Crystal  Space group  Functional  Result
MoRu₃  #194  DFT-PBEsol  unit-cell volume (8 atoms) 110.2 Å³
MgPbCdZnTe4  P2/m  DFT-r2SCAN  volume of the unit cell (8 atoms) 231.8 Å³
Hf3SnO8  I-42m  DFT-HSE06  unit cell volume 268.4 Å³; number of atoms in the cell 24
Ca₂PdGa₇  #115  DFT-r2SCAN  unit cell volume 193.0 Å³; number of formula units Z 1
Au₂Se₃  #43  MACE-MPA-0 (machine-learned potential)  unit cell volume 1036 Å³; number of atoms in the cell 40
Li2AgAuS2  C2/m  r²SCAN+D3(BJ)-ATM  volume of the conventional unit cell 223.6 Å³; number of atoms in the cell 12
CsCl-type LaIn  #221  BEEF-vdW  cell volume V (2 atoms) 63.04 Å³; volume per atom 31.52 Å³
TiNbRu₃Ga  #38  DFT-PBEsol  unit-cell volume 171.8 Å³; number of formula units Z 2; volume per atom 14.32 Å³
NdTe₃  #63  rVV10  unit cell volume 519.4 Å³; number of atoms in the cell 16
NaAgI2  P3m1  r²SCAN+rVV10  unit cell volume 153.4 Å³; number of atoms in the cell 4
W₂C  #162  LAK  unit cell volume (Z = 3) 114.9 Å³
ZrIrSi  #62  DFT-PBEsol  unit cell volume (Z = 4) 189.3 Å³
FeB-type ZrGe  -  DFT-r2SCAN  cell volume V 150.3 Å³; number of formula units Z 4; volume per atom 18.79 Å³
In₃O₄I  #123  DFT-r2SCAN  unit cell volume (Z = 1) 134.0 Å³
Cs₂AgHCl₆  #136  r²SCAN+rVV10  cell volume 554.4 Å³; number of formula units Z 2; volume per atom 27.72 Å³
LiGaSnSe₄  #40  PET-OMAD-S (machine-learned potential)  conventional cell volume 709.6 Å³; number of formula units Z 4; volume per atom 25.34 Å³